Calculated properties

Formula  Space group  Functional  Unit cell volume [Å³]  Number of atoms in the cell
Na2MnZnF6  P4/mmm  PBE+U  141.1  10
HfZr5Au2N2  I4/mmm  HSE  346.8  20